tetragonal Fr$_{2}$SnCl$_{4}$ (I4/mmm) was studied in r2SCAN+rVV10, where its d$_{NN}$(Sn–Cl) equals 2.75 Å and its d$_{NN}$(Fr–Cl) equals 3.47 Å.
TbCu(SO4)(OH)3 (Pnma) was studied in r2SCAN+U, where its d$_{NN}$(H–O) equals 0.97 Å, its d$_{NN}$(S–O) equals 1.47 Å, its d$_{NN}$(Cu–O) equals 1.95 Å and its d$_{NN}$(Tb–O) equals 2.31 Å.
Within DFT (r2SCAN), orthorhombic SrLaGa$_{2}$ (Amm2) is found to have a Ga–Ga nearest-neighbor distance of 2.65 Å, a d$_{NN}$(La–Ga) of 3.26 Å and a d$_{NN}$(Sr–Ga) of 3.31 Å.
hexagonal Hf$_{2}$Ni$_{12}$P$_{7}$ (P-6) was studied in DFT (r2SCAN), where its d$_{NN}$(Ni–P) equals 2.15 Å and its d$_{NN}$(Hf–P) equals 2.76 Å.
Within DFT (r2SCAN), rhombohedral HfTa$_{2}$Mn$_{9}$ (R-3m) is found to have a Mn–Mn nearest-neighbor distance of 2.42 Å, a d$_{NN}$(Ta–Mn) of 2.83 Å and a d$_{NN}$(Hf–Mn) of 2.88 Å.
Within r2SCAN+rVV10, monoclinic C$_{11}$H$_{19}$NO$_{8}$ (P2$_{1}$) is found to have a d$_{NN}$(H–O) of 0.98 Å, a d$_{NN}$(C–H) of 1.08 Å, a d$_{NN}$(C–O) of 1.22 Å and a d$_{NN}$(C–N) of 1.50 Å.
Within DFT (r2SCAN), tetragonal La$_{2}$Ni$_{3}$AuAs$_{4}$ (P-4m2) is found to have a d$_{NN}$(Ni–As) of 2.39 Å, a d$_{NN}$(Au–As) of 2.58 Å and a d$_{NN}$(La–As) of 3.19 Å.
Within DFT (r2SCAN), rhombohedral Mg$_{2}$Sc$_{3}$TiS$_{8}$ (R-3m) is found to have a d$_{NN}$(Mg–S) of 2.42 Å, a d$_{NN}$(Ti–S) of 2.52 Å and a d$_{NN}$(Sc–S) of 2.57 Å.
monoclinic SnCl$_{4}$·8H$_{2}$O (C2/c) was studied in r2SCAN+rVV10, where its d$_{NN}$(O–H) equals 0.97 Å, its d$_{NN}$(Sn–O) equals 2.11 Å, its d$_{NN}$(H–Cl) equals 2.26 Å and its d$_{NN}$(Sn–Cl) equals 2.41 Å.